DFT results

r²SCAN+U predicts that KNiO2 [C2/m] has a unit cell volume of 94.32 Å³ and a number of formula units Z of 2.